{"compound": "vanadium chromium silicide (V3Cr3Si2)", "space_group": "Pmm2, no. 25", "method": "DFT-r2SCAN", "average QTAIM charge of V [e]": 0.66, "average QTAIM charge of Cr [e]": 0.14, "average QTAIM charge of Si [e]": -1.20}
{"compound": "C10H12ClNO3S", "space_group": "P-1", "method": "r²SCAN+rVV10", "average QTAIM charge of C [e]": 0.14, "average QTAIM charge of H [e]": 0.09, "average QTAIM charge of O [e]": -1.33, "average QTAIM charge of N [e]": -1.46, "average QTAIM charge of S [e]": 3.18, "average QTAIM charge of Cl [e]": -0.22}
{"compound": "SnSiS3", "space_group": "P21/c, no. 14", "method": "r²SCAN+rVV10", "average QTAIM charge of Sn [e]": 1.13, "average QTAIM charge of Si [e]": 2.68, "average QTAIM charge of S [e]": -1.27}
{"compound": "sodium thallium scandium iodide (Na2TlScI6)", "space_group": "R3, no. 146", "method": "r²SCAN+rVV10", "average QTAIM charge of Na [e]": 0.87, "average QTAIM charge of Tl [e]": 0.60, "average QTAIM charge of Sc [e]": 1.82, "average QTAIM charge of I [e]": -0.69}
{"compound": "KMg2FeAlSi3O12", "space_group": "P1, no. 1", "method": "r²SCAN+U", "average QTAIM charge of K [e]": 0.90, "average QTAIM charge of Mg [e]": 1.76, "average QTAIM charge of Fe [e]": 1.96, "average QTAIM charge of Al [e]": 2.58, "average QTAIM charge of Si [e]": 3.34, "average QTAIM charge of O [e]": -1.58}
{"compound": "K3Pb2CeSe6", "space_group": "C2/m", "method": "r²SCAN+rVV10", "average QTAIM charge of K [e]": 0.80, "average QTAIM charge of Pb [e]": 0.98, "average QTAIM charge of Ce [e]": 1.86, "average QTAIM charge of Se [e]": -1.04}
{"compound": "scandium cobalt germanide (ScCoGe)", "space_group": "P4/nmm, no. 129", "method": "DFT-r2SCAN", "average QTAIM charge of Sc [e]": 1.54, "average QTAIM charge of Co [e]": -0.42, "average QTAIM charge of Ge [e]": -1.12}
{"compound": "Fe6Pd12Cu", "space_group": "R-3", "method": "DFT-r2SCAN", "average QTAIM charge of Fe [e]": 0.67, "average QTAIM charge of Pd [e]": -0.36, "average QTAIM charge of Cu [e]": 0.26}
{"compound": "lanthanum zinc germanide (La2Zn3Ge6)", "space_group": "Cmcm, no. 63", "method": "DFT-r2SCAN", "average QTAIM charge of La [e]": 1.48, "average QTAIM charge of Zn [e]": 0.12, "average QTAIM charge of Ge [e]": -0.55}
{"compound": "sodium vanadium fluoride (NaVF4)", "space_group": "P21/c, no. 14", "method": "r²SCAN+U", "average QTAIM charge of Na [e]": 0.91, "average QTAIM charge of V [e]": 2.13, "average QTAIM charge of F [e]": -0.76}
{"compound": "K2Sb4O7", "space_group": "C2/c, no. 15", "method": "DFT-r2SCAN", "average QTAIM charge of K [e]": 0.85, "average QTAIM charge of Sb [e]": 1.88, "average QTAIM charge of O [e]": -1.32}
{"compound": "Cr3Rh4Ga intermetallic", "space_group": "I4/mmm, no. 139", "method": "DFT-r2SCAN", "average QTAIM charge of Cr [e]": 0.88, "average QTAIM charge of Rh [e]": -0.77, "average QTAIM charge of Ga [e]": 0.41}
{"compound": "Ca4MgAu5 intermetallic", "space_group": "P4/mmm, no. 123", "method": "DFT-r2SCAN", "average QTAIM charge of Ca [e]": 1.39, "average QTAIM charge of Mg [e]": 1.58, "average QTAIM charge of Au [e]": -1.43}
{"compound": "sodium chromium plutonium nitride (NaCrPu2N4)", "space_group": "Cmcm, no. 63", "method": "DFT-r2SCAN", "average QTAIM charge of Na [e]": 0.87, "average QTAIM charge of Cr [e]": 1.48, "average QTAIM charge of Pu [e]": 1.93, "average QTAIM charge of N [e]": -1.55}
{"compound": "francium mercury hydride (Fr2HgH4)", "space_group": "Pnma, no. 62", "method": "DFT-r2SCAN", "average QTAIM charge of Fr [e]": 0.80, "average QTAIM charge of Hg [e]": 0.06, "average QTAIM charge of H [e]": -0.42}
{"compound": "Nb4AlGeC2", "space_group": "P-6m2, no. 187", "method": "DFT-r2SCAN", "average QTAIM charge of Nb [e]": 1.22, "average QTAIM charge of Al [e]": -0.29, "average QTAIM charge of Ge [e]": -0.89, "average QTAIM charge of C [e]": -1.85}
{"compound": "Co2Zr3B2N3", "space_group": "I4/mmm, no. 139", "method": "DFT-r2SCAN", "average QTAIM charge of Co [e]": -0.27, "average QTAIM charge of Zr [e]": 2.05, "average QTAIM charge of B [e]": 0.22, "average QTAIM charge of N [e]": -2.01}
{"compound": "beryllium indium iodide (BeIn2I4)", "space_group": "P21, no. 4", "method": "r²SCAN+rVV10", "average QTAIM charge of Be [e]": 1.62, "average QTAIM charge of In [e]": 0.67, "average QTAIM charge of I [e]": -0.74}
{"compound": "Sc2V4Ge3C3", "space_group": "C2/c", "method": "DFT-r2SCAN", "average QTAIM charge of Sc [e]": 1.59, "average QTAIM charge of V [e]": 1.28, "average QTAIM charge of Ge [e]": -0.91, "average QTAIM charge of C [e]": -1.85}
{"compound": "C15H10BrFO", "space_group": "P-1, no. 2", "method": "r²SCAN+rVV10", "average QTAIM charge of C [e]": 0.07, "average QTAIM charge of H [e]": 0.09, "average QTAIM charge of O [e]": -1.19, "average QTAIM charge of Br [e]": -0.10, "average QTAIM charge of F [e]": -0.69}
{"compound": "barium strontium titanium oxide (BaSrTi2O6)", "space_group": "P4/mmm, no. 123", "method": "DFT-r2SCAN", "average QTAIM charge of Ba [e]": 1.57, "average QTAIM charge of Sr [e]": 1.64, "average QTAIM charge of Ti [e]": 2.33, "average QTAIM charge of O [e]": -1.31}
{"compound": "BeS", "space_group": "P42/mnm", "method": "DFT-r2SCAN", "average QTAIM charge of Be [e]": 1.68, "average QTAIM charge of S [e]": -1.68}
{"compound": "rubidium niobium bromide (Rb3NbBr8)", "space_group": "P63mc, no. 186", "method": "r²SCAN+rVV10", "average QTAIM charge of Rb [e]": 0.86, "average QTAIM charge of Nb [e]": 2.17, "average QTAIM charge of Br [e]": -0.59}
{"compound": "UHBrCl", "space_group": "R3m, no. 160", "method": "r²SCAN+rVV10", "average QTAIM charge of U [e]": 1.95, "average QTAIM charge of H [e]": -0.60, "average QTAIM charge of Br [e]": -0.65, "average QTAIM charge of Cl [e]": -0.71}